Fm-3m Pt(111) on P-3m1 Pr2O2S(01-11), fit 2 / r2SCAN+rVV10 / shortest interatomic distance across the interface: 2.05 Å / interface dipole: 1.72 eV
F-43m CdS(100) on F-43m InP(100), fit 2 / r2SCAN+rVV10 / shortest interatomic distance across the interface: 2.51 Å / interface dipole: 0.639 eV
Pnma Co2Si(001) on F-43m InAs(110) / r2SCAN+rVV10 / shortest interatomic distance across the interface: 2.29 Å / interface dipole: 0.28 eV
PdSe2(001) with an Au(100) overlayer / r2SCAN+rVV10 / shortest interatomic distance across the interface: 2.56 Å / interface dipole: 0.460 eV